r²SCAN predicts that K2TaNbN4 (I-4) has a volume of the unit cell of 293.1 Å³ and a number of atoms in the cell of 16.
r²SCAN gives ZnOs2O6 (P42/mnm) a volume of the unit cell of 194.9 Å³, a number of formula units Z of 2 and a volume per atom of 10.83 Å³.
r2SCAN+rVV10 predicts that LiMo2S4F (P3m1) has a cell volume V (Z = 1) of 130.5 Å³ and a volume per atom of 16.31 Å³.
GGA-PBEsol predicts that Ag4Cu4Ni (I4/mmm, no. 139) has a volume of the conventional unit cell of 245.4 Å³, a number of formula units Z of 2 and a volume per atom of 13.63 Å³.
r²SCAN gives SnBaTeO6 (P-6c2, no. 188) a cell volume V of 286.0 Å³, a number of atoms in the cell of 18 and a volume per atom of 15.89 Å³.
DFT-LDA gives MgZnBr2I2 (Pmm2, no. 25) a volume of the conventional unit cell of 190.7 Å³ and a number of formula units Z of 1.
r²SCAN gives AlCu3Rb2F12 (C2, no. 5) a unit-cell volume (72 atoms) of 1016 Å³.
r2SCAN+D3 predicts that hetaerolite (Mn2ZnO4) has a volume of the conventional unit cell of 298.5 Å³, a number of formula units Z of 4 and a volume per atom of 10.66 Å³.
PET-OMat-S (machine-learned potential) predicts that In3Au4Pd2 (C2/c, no. 15) has a conventional cell volume of 672.7 Å³, a number of atoms in the cell of 36 and a volume per atom of 18.68 Å³.
r2SCAN+D4 predicts that rock-salt NaBr (Fm-3m, no. 225) has a volume of the unit cell (8 atoms) of 206.1 Å³.
r²SCAN predicts that W2MnPtNi2 (P4mm) (remark: not the ground state) has a volume of the unit cell (Z = 1) of 81.77 Å³.
r2SCAN+rVV10 gives ZnCdRb2Cl6 (R-3, no. 148) a volume of the conventional unit cell (hexagonal axes) of 764.7 Å³ and a number of atoms in the cell of 30.